First-principles data

r²SCAN gives Ac$_{3}$YK$_{4}$O$_{8}$ (R$\bar{3}$m) a field gradient Vzz (Y) of 6.13 ×10²¹ V/m², a field gradient's asymmetry (Y) of 0.00, a field gradient Vzz (Ac) of 48.9 ×10²¹ V/m² and a field gradient's asymmetry (Ac) of 0.42.
r2SCAN+rVV10 predicts that a self-trapped hole (STH) in AgK$_{5}$O$_{2}$S (P4/mmm) has a trapping energy of 0.43 eV, a level above valence band of 1.10 eV, a distortion energy of 0.67 eV and a hopping barrier of 0.11 eV.
r2SCAN+rVV10 predicts that the (110) surface plane of silver indium telluride (AgInTe$_{2}$) (I$\bar{4}$2d) has a surface energy of 0.39 J/m².
HSE06 gives Mg on Zr's site next to Y on Zr's site in monoclinic ZrO2 (P21/c) (remark: the host may rearrange around Mg_Zr(+1)) a binding energy (positive if they attract) (Mg_Zr(+1) + Y_Zr(-1) → Mg_Zr–Y_Zr(0)) of 0.64 eV.
r²SCAN gives SrBaSi$_{4}$ (C222$_{1}$) an interband ε2 (0.5 eV) of 4.8, an interband ε2 (0.75 eV) of 3.4, an interband ε2 (1 eV) of 5.1, an interband ε2 (1.25 eV) of 7.1, an interband ε2 (1.5 eV) of 28 and an interband ε2 (2 eV) of 24.
r²SCAN gives Hf4MnRu3 (Pmmm) a hydrostatic bulk modulus of 199 GPa.
LAK predicts that CrRh (Pmma) (+1.8% shear strain between [010] and [001]) has a density of states within about 0.2 eV of the Fermi level of 1.043 states/eV per atom and a mean Fermi velocity of 3.505 10⁵ m/s.
r2SCAN+rVV10 predicts that the (111) surface of B2 ScPt (Pm-3m) has a work function of 3.62 eV.
r2SCANh gives yellow indium(I) chloride a theoretical band gap of 2.95 eV.
r2SCAN+rVV10 predicts that CaInTe2 (P4/mmm) has a colour CIELAB (L*) of 66, a colour CIELAB (a*) of -1, a colour CIELAB (b*) of 7 and a colour CIELAB (C*) of 7.
r2SCAN+rVV10 gives AuRb$_{2}$CsO$_{2}$ (Pnma) a mean Bader charge (Cs) of 0.79 e, a mean Bader charge (Rb) of 0.79 e, a mean Bader charge (Au) of 0.06 e and a mean Bader charge (O) of -1.22 e.
SevenNet-0 (machine-learned potential) gives Ti$_{3}$N (R$\bar{3}$c) (remark: without LO-TO splitting) a highest zone-center phonon of 458 cm⁻¹.
r2SCAN+rVV10 and r2SCAN gives potassium disulfide (K$_{2}$S$_{2}$) (P$\bar{6}$2m) a strongest Raman line of 461 cm-1, a strongest Raman line percent of area of 48, a strongest Raman line efficiency of 140 ×10⁻⁹ per cm per sr, a total Raman efficiency of 300 ×10⁻⁹ per cm per sr and a mean electronic permittivity of 3.00.
r²SCAN predicts that Rb$_{2}$PoCl$_{6}$ (Fm$\bar{3}$m) has a lowest optical phonon at the zone centre (negative if imaginary) of -26.42 cm⁻¹, a mean electronic relative permittivity of 3.043, a long-wavelength refractive index (mean over directions) of 1.744 and a birefringence (extraordinary less ordinary index) of 0.000.
r²SCAN predicts that MgZnGa (C2/m) has a colour CIELAB (L*) of 88, a colour CIELAB (a*) of -1, a colour CIELAB (b*) of -3 and a colour CIELAB (C*) of 4.
r²SCAN gives BiAgSr$_{2}$O$_{6}$ (P2$_{1}$/c) (at T = 300 K) a frequency below which heat is carried (50%) of 43 cm-1 and a frequency below which heat is carried (90%) of 123 cm-1.
r²SCAN gives the (10-10) surface of La3MnFeS7 (P63) (ending in half a plane of Mn over S) a moment within spheres of topmost atoms (Mn) of 3.97 μB and a moment within spheres of topmost atoms (Fe) of 3.55 μB.
MACE-MPA-0 (machine-learned potential) predicts that Sc2AsS (R-3m) has a shear modulus (Hill average) of 61.29 GPa, a Young's modulus (Hill average) of 148.1 GPa, an elastic constant C11 of 162.3 GPa, an elastic constant C12 of 42.63 GPa, an elastic constant C13 of 52.24 GPa and an elastic constant C33 of 142.4 GPa.
r²SCAN predicts that GaPd$_{2}$Tb (Pnma) has an absorption of a small sphere in water (400 to 700 nm) of 17 μm²/μm³ and an absorption of a small sphere in water (700 to 1350 nm) of 5.6 μm²/μm³.
r²SCAN gives NiRu3Sb8 (P2/m) a net spin moment (with spin-orbit coupling) of 0.57 μB per formula unit.
r2SCAN+U predicts that MnWO4 (P2/c) has a shear modulus of 54.6 GPa and a Young's modulus of 145 GPa.
PET-OMAD-S+D3(BJ) (machine-learned potential) predicts that SnZr$_{2}$S$_{5}$Se (P3m1) (under 3 GPa pressure) (remark: without LO-TO splitting) has a highest zone-center phonon of 367 cm⁻¹.
r²SCAN predicts that AlCuGeS$_{4}$ (I$\bar{4}$) has a strongest Raman line of 316 cm-1, a strongest Raman line percent of area of 27, a strongest Raman line efficiency of 1900 ×10⁻⁹ per cm per sr, a total Raman efficiency of 7200 ×10⁻⁹ per cm per sr and a mean electronic permittivity of 6.12.
r2SCAN+U+rVV10 gives MnHgCl$_{4}$ (R$\bar{3}$m) a magnetic moment of 0.83 μB per atom.